La$_{6}$CP$_{2}$S$_{3}$ in C2/m was studied in r²SCAN+rVV10, where its resistivity times mean free path along worst axis equals 28.6 ×10⁻¹⁶ Ω m².

Within PET-OMat-S (machine-learned potential), InGa2Al2Sb5 in I-4m2 is found to have a volume of 31.3 Å³ per atom.

Within r2SCAN meta-GGA, Hf$_{2}$Co$_{7}$ in Fmmm is found to have a site moments (Hf) of -0.28 μB.

GaN covered by a-Ga$_{0.9}$Sn$_{0.1}$O$_{1.55}$ was studied in r²SCAN with hybrid band edges (remark: a learned potential made the glass), where its hole barrier equals 1.081 eV.

Within r2SCAN meta-GGA, the (20-1) face of FeNi$_{3}$ in C2/m (Fe termination above Ni) is found to have a work function of 4.09 eV.

Ba$_{3}$P$_{2}$S$_{8}$ in P-3m1 was studied in r²SCAN+rVV10 shifted to the HSE06 gap, where its refractive index at 589 nm (across c) equals 2.30 and its refractive index at 589 nm (along c) equals 2.35.

Within r2SCAN meta-GGA, Cu$_{17}$GaP$_{9}$ in I-4m2 is found to have a magnetic moment of 0.00 μB per atom.

Within r²SCAN with spin–orbit coupling, electron carriers in Cs$_{4}$KLiGa$_{2}$F$_{12}$ in R-3m is found to have a highest power factor over relaxation time (300 K) of 2.9 ×10¹⁰ W/(m K² s), a highest power factor over relaxation time (600 K) of 8.1 ×10¹⁰ W/(m K² s) and a highest power factor over relaxation time (900 K) of 14 ×10¹⁰ W/(m K² s).